CaCdCu$_{4}$O$_{6}$ (Pmm2) was studied in r²SCAN, where its E$_{form}$ equals -1.2 eV atom⁻¹.